{"formula": "Li2RbSeCl", "sg": "I4mm, #107", "xc": "SCAN+rVV10", "remark": "doubtful: the cell isn't fully relaxed", "harmonic mean of the directional hole effective masses [mₑ]": 1.638}
{"formula": "P4SeO7", "sg": "P-1", "case": "at 4 GPa", "xc": "TASK", "harmonic mean of the directional hole effective masses [mₑ]": 2.179}
{"formula": "InRbS2", "sg": "I4/mcm, #140", "xc": "AM05", "harmonic mean of the directional hole effective masses [mₑ]": 0.791}
{"formula": "Al6PAs2Sb3", "sg": "P3m1, #156", "xc": "r²SCAN", "harmonic mean of the directional hole effective masses [mₑ]": 0.294}
{"formula": "Al4SiO8", "sg": "C2/m, #12", "xc": "N12", "remark": "doubtful", "harmonic mean of the directional hole effective masses [mₑ]": 5.596}
{"formula": "orthorhombic ZnGeN2", "sg": "Pna21", "xc": "r²SCAN", "harmonic mean of the directional hole effective masses [mₑ]": 0.559}
{"formula": "mercuric cyanamide (HgCN2)", "sg": "P21/c, #14", "case": "at 2 GPa", "xc": "r2SCAN+rVV10", "harmonic mean of the directional hole effective masses [mₑ]": 1.020}